When Zr4As3PTe2Se2 (space group P1, No. 1) is calculated with DFT (PBEsol), the cell volume V (Z = 1) is 248.9 Å³ and the volume per atom is 20.74 Å³.